orthorhombic SnCdO₃ (space group Cmcm) / AM05 / cell volume (20 atoms): 242.9 Å³
tetragonal InAlO₂ (space group I4mm) / hybrid DFT (HSE06) / unit cell volume: 119.8 Å³ / number of formula units Z: 2 / volume per atom: 14.98 Å³
tetragonal SrC₂ / hybrid DFT (HSE06) / cell volume: 114.8 Å³ / number of formula units Z: 2
rhombohedral TiAlC₂ (space group R3̄m) / PW91 / unit cell volume (hexagonal axes): 121.3 Å³ / number of formula units Z: 3
cubic VO (space group Pm3̄m) / DFT (r2SCAN) / unit cell volume (6 atoms): 59.34 Å³
orthorhombic IrRuLaAsP (space group C222) / MS-PBEl / unit-cell volume: 370.1 Å³ / number of atoms in the cell: 20
hexagonal Hf₃Si₃N₈ (space group P6̄) / DFT-PBE (remark: doubtful) / volume of the unit cell (14 atoms): 193.5 Å³
α-Ti / DFT-PBE / cell volume: 34.88 Å³ / number of atoms in the cell: 2 / volume per atom: 17.44 Å³
rhombohedral Re₂TlNaO₈ (space group R3̄) / r2SCAN+rVV10 / conventional cell volume (hexagonal axes, 36 atoms): 573.8 Å³
monoclinic Zn₂Sr₃Ba (space group C2/m) / r2SCAN+D3(BJ)-ATM / cell volume V: 996.3 Å³ / number of formula units Z: 4
rhombohedral YOF (space group R3̄m) / r2SCAN+D3(BJ) / cell volume V (hexagonal axes): 234.2 Å³ / number of formula units Z: 6
CaHg5Zn2S8 (space group P-42m) / DFT (r2SCAN) / conventional cell volume (Z = 1): 395.5 Å³
trigonal Ti₂HfS₆ (space group P3̄1m) / HSE06+D3(BJ) / unit cell volume: 171.3 Å³ / number of formula units Z: 1
orthorhombic SnNi₄Y₂Si₃ (space group Amm2) / PET-OMat-S (machine-learned potential) / unit cell volume: 322.6 Å³ / number of formula units Z: 2
tetragonal CdCaBa (space group I4mm) / DFT-PBEsol / unit cell volume (6 atoms): 221.4 Å³
SnPtS2Se2 (space group C2/m) / r2SCAN+D3(BJ) / volume of the conventional unit cell (Z = 2): 278.8 Å³ / volume per atom: 23.23 Å³
rhombohedral CuY₂LiTe₄ (space group R3m) / r2SCAN+rVV10 / conventional cell volume (hexagonal axes, 24 atoms): 674.4 Å³
orthorhombic LiO₈ (space group F222) / optPBE-vdW / volume of the unit cell (36 atoms): 380.1 Å³
tetragonal HgAg₂SiSe₄ (space group I4̄2m) / r2SCAN+rVV10 / unit-cell volume: 406.6 Å³ / number of formula units Z: 2 / volume per atom: 25.41 Å³
Cu2HfO5 (space group C2/m) / DFT (r2SCAN) / volume of the unit cell: 376.0 Å³ / number of formula units Z: 4 / volume per atom: 11.75 Å³
tetragonal BiCu₂Ca₂Sb (space group P4̄m2) / SevenNet-0 (machine-learned potential) / volume of the unit cell (12 atoms): 292.0 Å³
cubic Co₃S₄ (space group Fd3̄m) / BEEF-vdW / cell volume: 846.7 Å³ / number of formula units Z: 8
tetragonal CdAg₂SiTe₄ (space group I4̄2m) / PET-MAD-S 1.6+D3(BJ) (machine-learned potential) / unit cell volume: 496.1 Å³ / number of formula units Z: 2
pyrite PtN₂ / WC / unit cell volume (12 atoms): 112.1 Å³ / volume per atom: 9.341 Å³
R8 Sn / DFT-PBEsol / volume of the unit cell (hexagonal axes, 24 atoms): 724.5 Å³ / volume per atom: 30.19 Å³
pyrite-type SnN₂ / MACE-MPA-0 (machine-learned potential) / unit cell volume: 145.0 Å³ / number of atoms in the cell: 12
monoclinic Al₂Ga₆As₇Sb (space group Cm) / GFN1-xTB (tight binding) / unit-cell volume: 767.8 Å³ / number of formula units Z: 2 / volume per atom: 23.99 Å³
L12 Au₃Pd (space group Pm3̄m) / CHGNet 0.3.0 (machine-learned potential) / unit-cell volume: 69.51 Å³ / number of atoms in the cell: 4
orthorhombic Hg₂Mg₂S₃Te (space group Cmmm) / DFT (r2SCAN) / volume of the conventional unit cell (16 atoms): 347.6 Å³ / volume per atom: 21.73 Å³
hexagonal CuAgBa₂Sb₂ (space group P6̄m2) / MACE-MPA-0 (machine-learned potential) / unit cell volume (6 atoms): 183.3 Å³ / volume per atom: 30.55 Å³
rhombohedral ordered SrTe₀.₂₅Se₀.₇₅ (space group R3̄m) / optB88-vdW / unit cell volume (hexagonal axes): 781.0 Å³ / number of atoms in the cell: 24 / volume per atom: 32.54 Å³
hexagonal IrCo₃ (space group P6̄m2) / DFT-PBEsol / conventional cell volume (4 atoms): 46.42 Å³